Calculated properties

| compound | symmetry | system | method | remark | result | expt. |
|---|---|---|---|---|---|---|
| chalcopyrite cadmium germanium diarsenide | - | - | LMBJ | - | direction-averaged hole mass m_h (harmonic mean) 0.106 mₑ | hole mass 0.3 m_e (chalcopyrite, 300 K) |
| ordered Ba0.5Sr0.5AlSi | P-3m1 | - | r2SCAN meta-GGA | - | R at λ = 450 nm 40 %; R at λ = 550 nm 37 %; R at λ = 633 nm 33 %; R at λ = 650 nm 31 % | - |
| Rb2NaGaBi2 | Ibam | - | r2SCAN+rVV10 | - | energy above hull (E_hull) 0.0 meV per atom; cohesion energy 2.29 eV/atom; mass per unit volume 5.24 g/cc; SOC-corrected formation energy -0.464 eV/atom | - |
| Ta4WTi | P4/mmm | - | DFT-LDA | - | near-Fermi-level density of states (DOS, window half-width ≈ 0.2 eV) 1.467 states/eV per atom | - |
| Ba2NiGe2 | P-1 | (001) surface, no spin | r2SCAN meta-GGA | - | surface energy σ 0.2 J/m² | - |
| Sn3Te2S | Immm | - | r2SCAN+rVV10 | - | tin 5s occupation number per atom 1.9; occupied Sn 5s band centre relative to E_F -6.55 eV; tin 5p occupation number per atom 1.9; tellurium 5s occupation number per atom 1.8; occupied Te 5s band centre relative to E_F -11.82 eV; tellurium 5p occupation number per atom 4.3 | - |
| Ca5Cd2 | Ibam | - | r2SCAN meta-GGA | - | E_f -0.2 eV/atom | - |
| amorphous Ti43La31Ta21Nb5 oxide | - | - | r2SCAN meta-GGA | a learned potential made the glass | static relative permittivity 24.689 | - |
| COS | R3m | - | r2SCAN+rVV10 and r2SCAN | - | ν of the strongest IR band 2046 cm^-1; absolute infrared intensity of the most intense band 1488 km/mol; summed IR intensity ΣI_IR 1509 km/mol; maximum polar-mode LO frequency ω_LO 2135 cm^-1 | - |
| Bi3Se4Br | C2/m | - | r2SCAN+rVV10 | - | elastic constant C11 54.3 GPa; elastic constant C12 26.9 GPa; elastic constant C13 19.1 GPa; elastic constant C22 79.6 GPa; elastic constant C23 17.3 GPa; elastic constant C33 60.6 GPa | - |
| Zr3N4 | Fd-3m | temperature: 300, mass of: N, mass: 1.0 | Boltzmann equation in r2SCAN, with N's mass set to 1 | - | wave-like tunneling fraction of the lattice thermal conductivity at 300 K from the Boltzmann transport equation in r2SCAN with the mass of one element altered 2.70 %; Γ_4ph/Γ_total of heat-carrying phonons at 300 K (r2SCAN, BTE, mass of one element changed) 7.8 %; mean free path Λ_50 at which the normalized cumulative κ_lat reaches 0.5 (r²SCAN BTE, one element's mass modified, T = 300 K) 78.6 nm; κ_ph,a (300 K, r2SCAN BTE, modified mass for one atomic species) 15.08 W/m-K; b-axis lattice thermal conductivity at 300 K (BTE, r2SCAN) with the atomic mass of one element changed 15.08 W/m-K; κ_L along c at 300 K (r2SCAN BTE, mass of one atomic species changed) 15.08 W/m-K | - |
| MnIr2Zn | Fm-3m | - | r2SCAN meta-GGA | - | absorptive part of the interband relative permittivity at 3 eV 20; absorptive part of the interband relative permittivity at 5 eV 7.8 | - |